[r²SCAN with HSE06 band edges] Bi₃LuO₆ (space group R3̄), point defect Pb(Bi), in the growth limit that most favours this defect (remark: further charges may be stable): formation energy with Fermi level at valence band top (charge -1) = 1.64 eV